Calculated properties

Co2AuCu3Sn6 (P312, No. 149) by rMS-RPBEl -> mean density of states in a window of roughly ±0.4 eV centred on E_F 0.486 states/eV per atom
CuAl (P4/nmm, No. 129) by r2SCAN -> average Bader charge of Cu -1.12 e, average Bader charge of Al 1.12 e
HgGePAs (I212121) by PBEsol -> softest optical mode frequency at q = 0 (negative if unstable) 29.42 cm-1, mean κ_lat (T = 300 K) 2.272 W m-1 K-1, average lattice thermal conductivity of the isotopically pure crystal at room temperature 2.285 W m-1 K-1
Sr6SeS5 (C2/m, No. 12), hole transport by HSE06 with spin–orbit coupling -> Seebeck coefficient at 900 K and a carrier concentration of 1e+18 cm⁻³ 700 μV K⁻¹, Seebeck coefficient at 900 K and a carrier concentration of 1e+19 cm⁻³ 502 μV K⁻¹, Seebeck coefficient at 900 K and a carrier concentration of 1e+20 cm⁻³ 308 μV K⁻¹, Seebeck coefficient at 900 K and a carrier concentration of 1e+21 cm⁻³ 140 μV K⁻¹